DFT results

Compound & Space group & Theory & ΔE(VB1–VB2) [eV] \\
\hline
ZnCoNaH$_{6}$ & P312 & r²SCAN & 0.00 \\